Crystal & Space group & Functional & Formation enthalpy [eV/atom] \\
\hline
hexagonal PtRe$_6$Rh & P$\bar{6}$m2, #187 & r2SCAN & -0.2 \\
rhombohedral BaC$_2$CeFO$_6$ & R$\bar{3}$m, #166 & r²SCAN+U & -2.8 \\